Calculated properties

compound; space group; theory; result
Si3GeS4; Cm; vdW-DF3-opt2; cell volume V (16 atoms) 359.1 Å³
GaNb3N6; Ia-3; r²SCAN; cell volume V (80 atoms) 911.2 Å³